formula; symmetry; method; result
NaNpO2(CO3); Pmn21; DFT-r2SCAN; "heat capacity at constant volume (50 K) 36.0 J/(mol K); heat capacity at constant volume (100 K) 76.8 J/(mol K); heat capacity at constant volume (200 K) 117.6 J/(mol K); heat capacity at constant volume (298 K) 140.0 J/(mol K); heat capacity at constant volume (600 K) 172.8 J/(mol K); heat capacity at constant volume (1000 K) 188.0 J/(mol K)"
NaMnF4; P21/c; r2SCAN+U; "heat capacity at constant volume (50 K) 24.6 J/(mol K); heat capacity at constant volume (100 K) 63.6 J/(mol K); heat capacity at constant volume (200 K) 107.4 J/(mol K); heat capacity at constant volume (298 K) 126.0 J/(mol K); heat capacity at constant volume (600 K) 142.8 J/(mol K); heat capacity at constant volume (1000 K) 147.0 J/(mol K)"
SrZnVF6; P312; r2SCAN+U; "heat capacity at constant volume (50 K) 43.2 J/(mol K); heat capacity at constant volume (100 K) 101.7 J/(mol K); heat capacity at constant volume (200 K) 169.2 J/(mol K); heat capacity at constant volume (298 K) 195.3 J/(mol K); heat capacity at constant volume (600 K) 216.9 J/(mol K); heat capacity at constant volume (1000 K) 221.4 J/(mol K)"
YPtGe; Pnma; DFT-r2SCAN; "heat capacity at constant volume (50 K) 29.4 J/(mol K); heat capacity at constant volume (100 K) 54.9 J/(mol K); heat capacity at constant volume (200 K) 68.7 J/(mol K); heat capacity at constant volume (298 K) 72.0 J/(mol K); heat capacity at constant volume (600 K) 74.1 J/(mol K); heat capacity at constant volume (1000 K) 74.7 J/(mol K)"
potassium tetrafluoromanganate(III) (KMnF4); P21/c; r2SCAN+U; "heat capacity at constant volume (50 K) 30.6 J/(mol K); heat capacity at constant volume (100 K) 71.4 J/(mol K); heat capacity at constant volume (200 K) 111.0 J/(mol K); heat capacity at constant volume (298 K) 127.8 J/(mol K); heat capacity at constant volume (600 K) 143.4 J/(mol K); heat capacity at constant volume (1000 K) 147.0 J/(mol K)"
MgVO3; Cmcm; r2SCAN+U; "heat capacity at constant volume (50 K) 10.0 J/(mol K); heat capacity at constant volume (100 K) 30.5 J/(mol K); heat capacity at constant volume (298 K) 89.0 J/(mol K); heat capacity at constant volume (600 K) 113.0 J/(mol K); heat capacity at constant volume (1000 K) 120.0 J/(mol K)"
MgCdSn2As4; I-4; r2SCAN+rVV10; "heat capacity at constant volume (50 K) 69.6 J/(mol K); heat capacity at constant volume (100 K) 129.6 J/(mol K); heat capacity at constant volume (200 K) 175.2 J/(mol K); heat capacity at constant volume (298 K) 188.0 J/(mol K); heat capacity at constant volume (600 K) 196.8 J/(mol K); heat capacity at constant volume (1000 K) 198.4 J/(mol K)"
Ta2Te3; C2/m; r2SCAN+rVV10; "heat capacity at constant volume (50 K) 51.0 J/(mol K); heat capacity at constant volume (100 K) 94.0 J/(mol K); heat capacity at constant volume (200 K) 115.5 J/(mol K); heat capacity at constant volume (298 K) 120.5 J/(mol K); heat capacity at constant volume (600 K) 123.5 J/(mol K); heat capacity at constant volume (1000 K) 124.5 J/(mol K)"